First-principles data

TiN / LDA / spin-fluctuation repulsion μs: 0.12